DFT results

NiCu₃Ga₄Al₄ (P4̄3m, no. 215), wavelength: 633, thickness: 10; PBEsol; b* value -19; C* value in CIELAB colour space 19; solar absorptance of a flat surface 27 %; visible light transmittance of a film 10 nm thick 25 %; width of the photon-energy interval showing hyperbolic behaviour 0.00 eV; polarization contrast in reflectance at 633 nm 0 points
Na₂Nd₃Te₂Se₃ (R3m, no. 160), wavelength: 633, thickness: 10; r2SCAN; b* value -5; C* value in CIELAB colour space 5; solar absorptance of a flat surface 75 %; visible light transmittance of a film 10 nm thick 78 %; width of the photon-energy interval showing hyperbolic behaviour 0.46 eV; polarization contrast in reflectance at 633 nm 3 points